{"compound": "PbBrF", "space_group": "P4/nmm, No. 129", "method": "PBE0", "net spin moment [μ_B/atom]": 0.00}
{"compound": "CaAlSiH", "space_group": "P3m1, No. 156", "system": "with the lattice vectors of SrAlSiH", "method": "rev-vdW-DF2", "conduction-band effective mass [m0]": 0.30}
{"compound": "BaPd2P2", "space_group": "P4/mmm, No. 123", "method": "r2SCAN, for the best-conducting or the mean polarisation", "remark": "above a zero of ε1 at 1.94 eV that is too damped to count", "energy of the lowest-lying plasmon mode for the most conducting or the mean polarization [eV]": 12.58}
{"compound": "Ba3H2TeI2", "space_group": "I4mm, No. 107", "method": "r2SCAN meta-GGA", "formation energy from the elements [eV/atom]": -1.55}
{"compound": "Ge: germanium with 1 B, 1 C and 1 H added, and 2 Ge removed, structure 8544f3", "method": "PBEsol", "E − E_start [eV]": 0.12}
{"compound": "TcSi", "space_group": "P-6m2, No. 187", "method": "DFT (PBEsol)", "net spin moment [μ_B/atom]": 0.00}
{"compound": "LuAgS2", "space_group": "Pnma, No. 62", "method": "r2SCAN meta-GGA", "formation energy from the elements [eV/atom]": -1.51}
{"compound": "Sr2VO3Cl", "space_group": "P4/nmm, No. 129", "system": "double counting: following, kelvin: 600", "method": "PBEsol+DMFT at 600 K, paramagnetic", "paramagnetic bandgap E_g calculated with DMFT [eV]": 0.6, "largest screened local moment along one axis from paramagnetic DMFT [μ_B]": 1.9, "largest DMFT instantaneous on-site magnetic moment (z component) [μ_B]": 2.14}